r2SCAN+D4 run on lanthanum diiodide (P-3m1, No. 164) (remark: the magnetic order is undecided) finished: magnetic moment per formula unit = 0.1 μB
HSE03 run on intermetallic Mg2FeGa3 (P6_3/mmc, No. 194) (remark: another spin order may be lower) finished: total spin moment = 2.20 μB per formula unit
DFT-r2SCAN run on molybdenum rhodium silicide MoRhSi (Pnma, No. 62) (remark: the magnetic order is undecided) finished: net magnetic moment = 0.00 μB/formula unit
r2SCAN+U run on titanium tantalum oxide Ti2Ta2O9 (Cmmm, No. 65) finished: total magnetic moment per formula unit = 0.00 μB
DFT-PBEsol run on BaNiS2 (P4/nmm) finished: magnetic moment = 0.00 μB/formula unit
MGGAC run on HfNbMn2 (P4/mmm) finished: magnetic moment per formula unit = 0.48 μB
DFT-r2SCAN run on Ca3Mg2Zn (Cmcm) finished: net moment per formula unit = 0.49 μB
r2SCAN+rVV10 run on Sr2MgH6 (P-3m1) finished: magnetic moment = 0.00 μB per formula unit
DFT-r2SCAN run on Cs3N2Br9 (Imm2, No. 44) finished: net magnetic moment = 0.00 μB per formula unit
r2SCAN+rVV10 run on Sb2O3Cl3 (R32) finished: net magnetic moment = 0.00 μB/formula unit
optB86b-vdW run on germanium disulfide (C2/c, No. 15) finished: magnetic moment = 0.00 μB per formula unit
DFT-r2SCAN run on intermetallic Ca3YIn4 (P4/mmm, No. 123) finished: magnetic moment = 0.00 μB/formula unit
DFT-r2SCAN run on hafnium vanadium oxide HfVO4 (Pmc2_1, No. 26) (remark: another spin order may be lower) finished: magnetic moment = 1.00 μB/formula unit
BLYP run on tetrahedrite Cu12Sb4S13 finished: net moment per formula unit = 1.62 μB
r2SCAN+rVV10 run on zincospiroffite (Zn2Te3O8) finished: total magnetic moment = 0.00 μB per formula unit
r2SCAN+U run on tin molybdenum oxide SnMoO2 (P2/c, No. 13) finished: M_tot = 0.00 μB per formula unit